Simulation summary

DFT (LDA) predicts that Y3Ni2Hg3 (P-62m, no. 189) has a theoretical Eg of 0.0 eV.
v2-sregTM predicts that MgRhZn (Amm2, no. 38) (+2% (100) biaxial strain) has a theoretical Eg of 0.0 eV.
GW (G0W0 from r2SCAN) predicts that RbSmO2 (R-3m, no. 166) (remark: 4f levels left out) has a theoretical Eg of 5.7 eV.
DFT (r2SCAN) gives La2Pd3P4 (P-4m2, no. 115) a theoretical Eg of 0.0 eV.
DFT (r2SCAN) predicts that NaLiSc2Hf4S12 (Cm) has a theoretical Eg of 1.7 eV.
DFT (r2SCAN) gives KCoRuP2 (I-4m2) a theoretical Eg of 0.0 eV.
hybrid DFT (HSE06) predicts that K3Mn5Al2TiO16 (P1) has a theoretical Eg of 2.4 eV.
DSH gives BaSrCa2Sb2O (I4mm, no. 107) a theoretical Eg of 1.3 eV.